First-principles data

r2SCAN+rVV10 predicts that lanthanum diantimonide (space group I4/mmm, No. 139) has a crystallographic density Dx of 6.25 g/cm3, an E_compound − E_competing phases of 199 meV/atom, an atomisation energy per atom of 4.12 eV per atom and an electronic DOS g(EF) of 0.45 per eV per atom.
PBE gives Cs2Au3O2Cl (space group R-3m, No. 166) a crystallographic density Dx of 5.87 g/cm3, an E_compound − E_competing phases of 126 meV/atom and an atomisation energy per atom of 3.07 eV per atom.
r2SCAN gives LiCaSb (space group P-62m, No. 189) a crystallographic density Dx of 3.72 g/cm3 and an atomisation energy per atom of 3.17 eV per atom.
r2SCAN+rVV10 gives TlIn3I2Br2 (space group P21/m, No. 11) a crystallographic density Dx of 5.86 g/cm3, an E_compound − E_competing phases of 10 meV/atom and an atomisation energy per atom of 2.70 eV per atom.